Zr₆ON (R32) was studied in r2SCAN (remark: metallic, and in good metals electrons carry most of the heat), where its carrier thermal conductivity at 300 K according to the Wiedemann–Franz law equals 4.8 W/m-K, its bulk-to-shear modulus ratio equals 2.11, its speed of sound (longitudinal) equals 5.86 km/s, its transverse speed of sound equals 3.16 km/s, its vm equals 3.53 km/s, its θD equals 400 K and its minimum lattice thermal conductivity equals 0.98 W/m-K.